We ran DFT-PBEsol on Ti₄Co₃IrSb₄ (space group P4̄3m) and found that its cell volume V (12 atoms) is 205.2 Å³. When Sm₃Co₆Sn₅ (space group Immm) is calculated with DFT-PBEsol, the unit cell volume is 504.6 Å³, the number of formula units Z is 2 and the volume per atom is 18.02 Å³. We ran DFT-r2SCAN on La₂Pd₂O₇ (space group Fd3̄m) and found that its cell volume V (88 atoms) is 1160 Å³. When K₄NaCl₅ (space group R3̄m) is calculated with r²SCAN+rVV10, the cell volume V (hexagonal axes) is 853.2 Å³ and the number of formula units Z is 3. We ran DFT-HSE06 on MgCuP (space group P6̄2m) and found that its unit cell volume (Z = 3) is 133.3 Å³. When U₂CoS₅ (space group C2/c) is calculated with DFT-HSE06 (remark: doubtful), the unit cell volume (Z = 4) is 634.2 Å³ and the volume per atom is 19.82 Å³. When Ge₂SbGaTe₅ (space group P3m1) is calculated with rev-vdW-DF2, the unit cell volume (9 atoms) is 255.5 Å³. When TaRhGa (space group Pnma) is calculated with SevenNet-l3i5 (machine-learned potential), the unit cell volume is 188.5 Å³ and the number of formula units Z is 4. When Ti₂O₃ (space group Immm) is calculated with DFT-HSE06, the unit cell volume is 111.0 Å³ and the number of formula units Z is 2. When Ga2NP (space group Pmn21) is calculated with DFT-PBEsol, the conventional cell volume is 122.3 Å³ and the number of formula units Z is 2. We ran DFT-PBEsol on CaLa₂InO (space group P4/mmm) and found that its unit cell volume (5 atoms) is 121.8 Å³. We ran DFT-r2SCAN on ZrCuP2 (space group P4/nmm) and found that its cell volume V is 120.6 Å³ and its number of atoms in the cell is 8. When AgCu₂Sn (space group F4̄3m) is calculated with SevenNet-0 (machine-learned potential), the unit cell volume (16 atoms) is 260.7 Å³. When P2-NaCoO₂ is calculated with AM05, the cell volume V is 74.97 Å³ and the number of formula units Z is 2. We ran DFT-PBEsol on CPb₂ (space group Imma) and found that its unit cell volume is 287.6 Å³ and its number of formula units Z is 4. When Mo₂IrRh (space group P4/mmm) is calculated with r²SCAN-L, the volume of the conventional unit cell (4 atoms) is 59.45 Å³. When ZnIn2Se4 (space group P-3m1) is calculated with HSE06+D3, the unit-cell volume (14 atoms) is 354.2 Å³. We ran PET-MAD-S 1.6 (machine-learned potential) on CdAl₈ (space group I4/mmm) and found that its volume of the unit cell (18 atoms) is 300.5 Å³. We ran PET-MAD-S 1.6 (machine-learned potential) on Ga₅N₂As₃ (space group I4̄m2) and found that its unit cell volume is 352.9 Å³ and its number of formula units Z is 2. When Ba₂SiP₄ (space group I4̄2d) is calculated with r²SCAN+rVV10, the cell volume V is 721.3 Å³ and the number of formula units Z is 4. We ran SevenNet-l3i5 (machine-learned potential) on LiNi₂Al (space group P4/mmm) and found that its volume of the unit cell is 45.60 Å³, its number of atoms in the cell is 4 and its volume per atom is 11.40 Å³. When Ni₆In₂Sn₄BiSb (space group P1) is calculated with DFT-PBEsol, the volume of the unit cell (Z = 1) is 249.1 Å³ and the volume per atom is 17.79 Å³. When Sr₃Sc₂Si₃O₁₂ (space group Ia3̄d) is calculated with r²SCAN0, the volume of the unit cell is 1947 Å³ and the number of atoms in the cell is 160. We ran DFT-HSE06 on Pd₆CuAu₂Zn₃ (space group Cmmm) and found that its unit cell volume (Z = 2) is 355.6 Å³. When LaRuPtSi₂ (space group P4/nmm) is calculated with DFT-r2SCAN, the volume of the unit cell (10 atoms) is 179.0 Å³ and the volume per atom is 17.90 Å³. When Cs₂ZrTeI₄ (space group P4mm) is calculated with DFT-r2SCAN, the unit-cell volume is 395.5 Å³, the number of atoms in the cell is 8 and the volume per atom is 49.44 Å³. We ran r²SCAN+rVV10 on Hf₃GeN₂ (space group P6₃/mmc) and found that its unit cell volume (Z = 2) is 165.6 Å³ and its volume per atom is 13.80 Å³. When Cd3PCl3 (space group Pm) is calculated with DFT-HSE06, the unit-cell volume (7 atoms) is 221.4 Å³ and the volume per atom is 31.63 Å³. When TiPtSi₂ (space group P2₁/m) is calculated with DFT-PBEsol, the volume of the unit cell is 122.3 Å³ and the number of formula units Z is 2. We ran DFT-r2SCAN on Sc₅RuAu₄ (space group P4/mmm) and found that its unit cell volume (10 atoms) is 187.2 Å³. We ran DFT-r2SCAN on Ba8Ni (space group I-4m2) and found that its volume of the unit cell is 2150 Å³, its number of atoms in the cell is 36 and its volume per atom is 59.73 Å³. We ran r²SCAN+rVV10 on Pt₂SBr₂ (space group Pmmm) and found that its conventional cell volume is 229.4 Å³ and its number of atoms in the cell is 10.